Calculated properties

At the r²SCAN level, trigonal Sn2C [P-3m1] shows a mass density of 4.78 g/cc, an energy above the convex hull of competing phases of 97 meV per atom, a cohesive energy of 4.61 eV per atom and a DOS(EF) of 0.11 per eV per atom. According to r²SCAN with HSE06 band edges, interstitial In in BiInO3 [Pna21] (in the growth that favours it most) (remark: further charges may be stable) has a defect formation energy of the +3 charge state for EF at the valence band edge of -1.81 eV, a defect formation energy of the +2 charge state for EF at the valence band edge of 1.05 eV and a defect formation energy of the +1 charge state for EF at the valence band edge of 3.38 eV. At the r²SCAN level, Na2SrGdF8 [I-4m2] shows a net spin moment of 0.5 μB/atom. According to vdW-DF-cx, C5H7N11O6 [P-1] has a me* of 4.79 m_e. At the r²SCAN level, H-terminated diamond (111) with an ErAs overlayer shows an interfacial energy per unit area (γ_int) of 1.10 J m⁻². At the HSE06 level, a silicon-for-nitrogen substitution (SiN) in AlN (aluminum nitride) (remark: further charges may be stable) shows a (+3/+2) CTL above the VBM of 1.23 eV, a (+3/+2) CTL below the CBM of 4.37 eV, a (+2/+1) CTL above the VBM of 1.65 eV, a (+2/+1) CTL below the CBM of 3.95 eV, a (+1/0) CTL above the VBM of 2.29 eV and a (+1/0) CTL below the CBM of 3.31 eV. In the lab, AlN (P63mc) shows a defect level below the conduction band of 250 meV (for Si, donor ionization energy) and a defect level below the conduction band of 250 meV (for Si, donor). According to r²SCAN+rVV10, orthorhombic Rb2BiTe2 [Cmc2_1] has a net spin moment of 0.0 μB/atom. At the PBEsol level, monoclinic wolframite-type copper tungstate [P2/c] ((010) in-plane biaxial strain of +3%) (remark: not the ground state) shows a minimum optical phonon frequency ω_min at the Γ point (imaginary modes negative) of 81.65 cm^-1. At the r²SCAN+rVV10 level, cubic Hf3SiO8 [P-43m] shows a calculated electronic band gap of 4.8 eV. According to r²SCAN+rVV10 with HSE06 band edges, a fluorine-for-tellurium substitution (FTe) in monoclinic Mg2CdTe3 [Cc] (under growth conditions most conducive to the defect, on the 4a site at (0.37, 0.09, 0.12)) has a defect formation energy of the +1 charge state for EF at the valence band edge of 0.36 eV, a defect formation energy of the -1 charge state for EF at the valence band edge of 3.59 eV, a defect formation energy of the -2 charge state for EF at the valence band edge of 6.74 eV and a defect formation energy of the -3 charge state for EF at the valence band edge of 9.71 eV. At the r²SCAN level, MnAgAuZn [F-43m] shows a mean atoms-in-molecules (AIM) basin volume for Mn of 11.6 Å3, a mean atoms-in-molecules (AIM) basin volume for Ag of 17.7 Å3, a mean atoms-in-molecules (AIM) basin volume for Au of 21.9 Å3 and a mean atoms-in-molecules (AIM) basin volume for Zn of 12.6 Å3. According to r²SCAN+rVV10, triclinic C18H8B2N4S4 [P-1] has an energy above the convex hull of 424 meV per atom, a cohesive energy of 5.45 eV per atom and a mass density of 1.59 g/cc. According to r²SCAN, monoclinic ordered CuGaTe0.5S1.5 [C2] has a dE_g/dT due to thermal expansion at room temperature of -0.06 meV/K, a zero-point lattice expansion (ZPLE) contribution to the band gap ZPR of -21 meV and a band gap shift at room temperature due to zero-point and thermal lattice expansion of -26 meV. According to rVV10, triclinic AuO2F6 [P-1] (pressure: 3 GPa) has a minimum optical phonon frequency ω_min at the Γ point (imaginary modes negative) of 122.1 cm^-1. According to r²SCAN, tetragonal ordered BaZr0.5Ti0.5N2 [P4mm] has an average longitudinal optical (LO) phonon energy of 54 meV. At the r²SCAN level, trigonal Y3Ag2Au [P-3m1] shows an yttrium 4d density of states at the Fermi energy per eV per yttrium atom of 0.77, a silver 4d density of states at the Fermi energy per eV per silver atom of 0.052 and a gold 5d density of states at the Fermi energy per eV per gold atom of 0.092. At the PBEsol level, half-Heusler TiRhSb shows a me* of 0.63 m_e. According to r²SCAN, YGa3 [R-3m] has a real relative permittivity (n² − k²) at 633 nm of -14 and an imaginary part of the relative permittivity at 633 nm of 36. At the r²SCAN level, tetragonal Hf4ZrPd [P4/mmm] shows a R(450 nm) of 51 %, a R(550 nm) of 55 %, a R(633 nm) of 58 % and a R(650 nm) of 59 %. According to r²SCAN, tetragonal MoPd3Pt4 [I4/mmm] has a number of electrons in occupied 4d states per Mo atom of 5.0, an occupied Mo 4d band center relative to the Fermi level of -3.60 eV, a number of electrons in occupied 4d states per Pd atom of 9.2, an occupied Pd 4d band center relative to the Fermi level of -2.94 eV, a number of electrons in occupied 5d states per Pt atom of 8.9 and an occupied Pt 5d band center relative to the Fermi level of -3.57 eV. At the r²SCAN level, the XPS Mg 2p signal of cubic ordered Mg0.125Zn0.875Se [F-43m] (reference: magnesium, in space group 194) shows a binding energy below the valence band edge of 49.30 eV, a core-level shift of -0.20 eV, an initial-state component of the XPS chemical shift of -1.38 eV and a final-state contribution to the core-level shift of 1.18 eV. According to r²SCAN+rVV10 shifted to the HSE06 gap, triclinic C20H11ClN2O3 [P-1] has a refractive index for 589 nm light polarised at an angle of 48° to the a-axis of 1.72, a refractive index n at 40° from [010] (λ = 589 nm) of 1.77 and a refractive index for 589 nm light polarised at an angle of 45° to the a-axis of 2.35. According to HSE06 + spin-orbit coupling, electrons in the conduction band of rhombohedral CaSeF6 [R-3] has a 300 K Seebeck coefficient when doped to 1e+18 carriers per cubic centimeter of -713 μV/K, a 300 K Seebeck coefficient when doped to 1e+19 carriers per cubic centimeter of -515 μV/K, a 300 K Seebeck coefficient when doped to 1e+20 carriers per cubic centimeter of -320 μV/K and a 300 K Seebeck coefficient when doped to 1e+21 carriers per cubic centimeter of -146 μV/K. At the r²SCAN+rVV10 level, ZrTeS2 [P21/m] (at 600 K) shows a frequency at which the normalised accumulated lattice thermal conductivity for 100 nm crystallites reaches 50% of 60 cm^-1 and a frequency at which the normalised accumulated lattice thermal conductivity for 100 nm crystallites reaches 90% of 187 cm^-1. According to r²SCAN+rVV10, BaAg2SiSe2S2 [C2] has a C11 of 89.2 GPa, a C12 of 29.6 GPa, a C13 of 36.6 GPa, a C22 of 57.1 GPa, a C23 of 32.6 GPa and a C33 of 88.7 GPa. At the r²SCAN+rVV10 level, Ba12RhPt5 [C2/m] shows a C44 of 3.5 GPa, a C55 of 3.4 GPa, a C66 of 12.0 GPa, a C15 of 2.1 GPa, a C25 of -2.2 GPa and a C35 of 0.1 GPa. According to r²SCAN, orthorhombic Rh5Sb [Cmmm] has a D(EF) of 1.07 per eV per atom. According to PBEsol, tetragonal MgCu2GeTe4 [I-42m] (ε_biax = +4.5% in the (001) plane, all other strains zero) has a minimum optical phonon frequency ω_min at the Γ point (imaginary modes negative) of 51.84 cm^-1. According to r²SCAN+rVV10, trigonal ZrSe2 (0001) on rhombohedral RbLaO2 (0001) has an ideal work of separation (W_sep) of 0.459 J m⁻², a d_min (film–substrate) of 3.55 Å and an interface dipole of 3.59 eV. At the r²SCAN+rVV10 level, HgCdTe2 [R3m] shows a u_rms of Hg along c at 298 K of 0.205 Å, a root-mean-square displacement of mercury perpendicular to the c axis at 298 K of 0.216 Å, a u_rms of Cd along c at 298 K of 0.168 Å, a root-mean-square displacement of cadmium perpendicular to the c axis at 298 K of 0.175 Å, a u_rms of Te along c at 298 K of 0.150 Å and a root-mean-square displacement of tellurium perpendicular to the c axis at 298 K of 0.160 Å. At the r²SCAN level, triclinic KAg2SbS3 [P-1] shows a nearest-neighbour bond length d(Sb–S) of 2.43 Å, a nearest-neighbour bond length d(Ag–S) of 2.51 Å and a nearest-neighbour bond length d(K–S) of 3.17 Å. According to PET-OMAD-S (machine-learned potential), tetragonal Ti3Au [P4/mmm] (remark: without LO-TO splitting) has a highest Γ-point phonon frequency of 260 cm^-1.